Simulation summary

r2SCAN + spin-orbit coupling gives electrons in CaWO4 in I41/a a S (300 K, doping 1e+18 cm⁻³) of -672 μV/K, a S (300 K, doping 1e+19 cm⁻³) of -475 μV/K, a S (300 K, doping 1e+20 cm⁻³) of -281 μV/K and a S (300 K, doping 1e+21 cm⁻³) of -121 μV/K.

r2SCAN + spin-orbit coupling gives mobile electrons in Cu6TaNbS8 in P-4m2, #115 a S (300 K, doping 1e+18 cm⁻³) of -575 μV/K, a S (300 K, doping 1e+19 cm⁻³) of -379 μV/K, a S (300 K, doping 1e+20 cm⁻³) of -203 μV/K and a S (300 K, doping 1e+21 cm⁻³) of -79 μV/K.